Simulation summary

Compound, Symmetry, System, Functional, Result
CaPdAl5, P4/mmm, -, r2SCAN, shortest Pd–Al bond length 2.57 angstrom; shortest Al–Al bond length 2.76 angstrom; shortest Ca–Al bond length 2.98 angstrom
Cs2OsCl5Br, I4mm, "I-on-Br substitution, 1 in 4", HSE06, total spin magnetic moment of the cell 8 μ_B; maximum local spin moment 1.630 μ_B